Calculated properties

NbMn2B4 (Immm) | DFT (r2SCAN) | mean net atomic charge of Nb from Bader analysis 1.48 e | mean net atomic charge of Mn from Bader analysis 0.72 e | mean net atomic charge of B from Bader analysis -0.73 e